Computed values

Crystal; Symmetry; Functional; Conventional cell volume [Å³]; Number of formula units Z
Mg3NCl2I; Pm; HSE06; 166.2; 1